Computed values

LDA gives tetragonal Sc3LiAl2 (P4/mmm, #123) a conventional cell volume (Z = 1) of 112.4 Å³.